Calculated properties

r2SCAN+rVV10 predicts that C14H10CuN6O4 in Cc has an effective mass of electrons along the crystallographic c axis of 3.2 m_0.

LDA predicts that Ba2PbTe3 in P-3m1, No. 164 has a mean atomic volume of 37.6 Å3/atom.

r2SCAN gives Al2MoO5 in P-1, No. 2 a computed E_g (direct) of 0.82 eV.

r2SCAN predicts that the (100) surface of TaPtCu in Ama2, No. 40 has a surface formation energy of 1.88 J m-2.

r2SCAN predicts that Ti3VNi2 in Pmma, No. 51 has an EFG tensor eigenvalue V_zz for V of 4.56 ×10²¹ V/m², a (V_xx − V_yy)/V_zz at the V site of 0.73, an absolute value of the nuclear quadrupole coupling constant of vanadium of 5.73 MHz, a highest V NQR frequency of 1.16 MHz, an EFG tensor eigenvalue V_zz for Ni of -1.40 ×10²¹ V/m² and a (V_xx − V_yy)/V_zz at the Ni site of 0.43.

r2SCAN predicts that Ta4NbRu5 in P4/mmm has a log-log slope of magnetic moment versus volume of 9.38 and a hydrostatic bulk modulus of 253 GPa.

r2SCAN predicts that Mg3Hg2Se5 in I-4m2, No. 119 has an aa component of the lattice thermal conductivity tensor at 300 K (BTE with r2SCAN force constants) of 1.39 W m-1 K-1, a b-axis κ_l at T = 300 K obtained by solving the BTE with the r²SCAN functional of 1.39 W m-1 K-1, a phonon thermal conductivity along the c axis at 300 K from r2SCAN Boltzmann transport calculations of 0.34 W m-1 K-1, a Λ_50 at 300 K (phonon BTE, r2SCAN) of 7.1 nm, an isotopically pure average lattice thermal conductivity at 300 K (r2SCAN, BTE) of 1.07 W m-1 K-1 and a four-phonon scattering fraction for heat-carrying modes at 300 K from the Boltzmann transport equation with r2SCAN of 33.4 %.

r2SCAN+U shifted to the HSE06 gap predicts that Cu3V2F12·12H2O in P-1 has a direct-transition absorption onset at α = 1 × 10⁴ cm⁻¹ of 3.40 eV, a computed energy difference ΔE (absorption onset minus band gap) of 0.44 eV, a direct-transition absorption onset at α = 10 × 10⁴ cm⁻¹ of 6.40 eV, a direct absorption coefficient at 589 nm of 0.00 per μm and a η_max of an ideal 0.5 μm thick solar cell (direct transitions only) of 1.8 %.